First-principles data

## BaIr$_2$Ge$_2$ (space group No. 139)
PBE results
total magnetic moment: 0.00 μB/formula unit

## yttrium monohydride (YH) (space group No. 164)
PBE results
total magnetic moment: 0.00 μB/formula unit

## pyrite-type copper diselenide
r2SCAN results
net moment per formula unit: 0.00 μB

## Ce$_3$Hg (space group No. 139)
PBEsol results
remark: another spin order may be lower
total magnetic moment per formula unit: 1.18 μB